First-principles data

At the r2SCAN level, Hf2Ti3Bi2 in C2/m shows a resistivity–mean free path product along the worst axis of 63.9 ×10⁻¹⁶ Ω m².